Computed values

LiAg3 in Pm-3m by PBEsol+D3(BJ) → unit cell volume 60.70 Å³, number of atoms in the cell 4
Zr$_{3}$GeO$_{8}$ in I$\bar{4}$2m by HSE06 → cell volume (24 atoms) 261.4 Å³, volume per atom 10.89 Å³
Ruddlesden-Popper strontium orthotitanate by PET-OMat-S (machine-learned potential) → volume of the conventional unit cell (Z = 2) 195.3 Å³
BaCoN in P42/mmc by r²SCAN → unit cell volume 113.6 Å³, number of formula units Z 2
PtNi$_{3}$Mo in P$\bar{1}$ by r²SCAN → unit cell volume 124.9 Å³, number of formula units Z 2, volume per atom 12.49 Å³
GeSi$_{3}$ in R$\bar{3}$ by PBEsol → volume of the conventional unit cell (hexagonal axes) 446.6 Å³, number of formula units Z 6
Zn4OTeS2 in P-42m by PBEsol → volume of the conventional unit cell 152.3 Å³, number of formula units Z 1
Ir$_{5}$Mo in Cmmm by PBEsol → cell volume V (Z = 2) 170.7 Å³
rubidium azide in R$\bar{3}$m by r²SCAN → unit cell volume (hexagonal axes, 12 atoms) 282.0 Å³
Sr2PtAl in Amm2 by BEEF-vdW → unit cell volume (Z = 2) 244.5 Å³
MnRuSn4 in I4/mcm by r²SCAN → cell volume V (24 atoms) 498.5 Å³
tetragonal tungsten trioxide in P4/nmm by PBEsol → unit cell volume (Z = 2) 111.1 Å³
CrNbO5 in C2 by r2SCAN+U+rVV10 → cell volume (84 atoms) 1037 Å³
MgSrBaAsP in Cmc2$_{1}$ by r2SCAN+rVV10 → conventional cell volume (20 atoms) 586.0 Å³
PaCmO$_{4}$ in R$\bar{3}$m by r²SCAN → cell volume V (hexagonal axes, 18 atoms) 245.3 Å³
CuLuP$_{2}$Se$_{6}$ in P$\bar{3}$1c by r2SCAN+D3(BJ) → cell volume 476.9 Å³, number of atoms in the cell 20
Al$_{4}$GaInN$_{3}$P$_{3}$ in Cm by PBEsol → unit cell volume 377.7 Å³, number of formula units Z 2
In2B2AsP3 in P3m1 by PET-OMAD-S (machine-learned potential) → unit cell volume 138.2 Å³, number of atoms in the cell 8
CaSrB$_{4}$C$_{4}$ in P4/nbm by PBEsol → conventional cell volume 219.5 Å³, number of formula units Z 2
Cs2CuVSe4 in Fddd by r2SCAN+rVV10 → unit cell volume 2015 Å³, number of formula units Z 8
AlGa$_{2}$In$_{2}$As$_{5}$ in Imm2 by PET-OMAD-S+D3(BJ) (machine-learned potential) → cell volume 481.6 Å³, number of atoms in the cell 20
TaGeSb in P4/nmm by r2SCAN+rVV10 → cell volume 114.0 Å³, number of atoms in the cell 6
Zr2GeSiO8 in C2 by MACE-MPA-0 (machine-learned potential) → conventional cell volume (24 atoms) 595.6 Å³, volume per atom 24.82 Å³
GaPtGe in F$\bar{4}$3m by HSE06 → unit cell volume 212.6 Å³, number of formula units Z 4